At the r2SCAN level, the aluminum arsenate (100) surface (I41md) shows a specific surface energy of 1.05 J m⁻².